DFT results

When KLiTiSe<sub>3</sub> (C2/c) is calculated with r²SCAN+rVV10, the quadrupole coupling size (Li) is 0.045 MHz, the highest NQR line (Li) is 0.022 MHz, the field gradient Vzz (Ti) is -1.58 ×10²¹ V/m², the field gradient's asymmetry (Ti) is 0.79, the quadrupole coupling size (Ti) is 9.41 MHz and the highest NQR line (Ti) is 1.88 MHz. When Sr<sub>2</sub>Cu<sub>2</sub>S<sub>3</sub> (C2/m) is calculated with DFT-r2SCAN, the quadrupole coupling size (Cu) is 12.4 MHz and the highest NQR line (Cu) is 6.21 MHz. When scheelite-type UGeO<sub>4</sub> is calculated with r²SCAN+U, the quadrupole coupling size (O) is 5.87 MHz and the highest NQR line (O) is 1.72 MHz. When CaTiPd2 (P4/mmm) is calculated with DFT-r2SCAN, the quadrupole coupling size (Ti) is 10.9 MHz, the highest NQR line (Ti) is 2.33 MHz, the field gradient Vzz (Pd) is -5.51 ×10²¹ V/m², the field gradient's asymmetry (Pd) is 0.00, the quadrupole coupling size (Pd) is 88.0 MHz and the highest NQR line (Pd) is 26.4 MHz. When CaScPt<sub>2</sub>Zn<sub>2</sub> (P-3m1) is calculated with DFT-r2SCAN, the quadrupole coupling size (Zn) is 23.6 MHz and the highest NQR line (Zn) is 7.07 MHz. When CsGaSn<sub>2</sub>F<sub>8</sub> (P-1) is calculated with DFT-r2SCAN, the quadrupole coupling size (Ga) is 13.6 MHz, the highest NQR line (Ga) is 6.93 MHz, the field gradient Vzz (Sn) is -24.6 ×10²¹ V/m² and the field gradient's asymmetry (Sn) is 0.29. When CaMg14NiO16 (Pmmm) is calculated with r²SCAN+U, the quadrupole coupling size (Ni) is 24.6 MHz and the highest NQR line (Ni) is 12.3 MHz. We ran DFT-r2SCAN on Zn<sub>3</sub>Ga<sub>8</sub> (Pm-3m) and found that its quadrupole coupling size (Ga) is 9.53 MHz and its highest NQR line (Ga) is 4.77 MHz.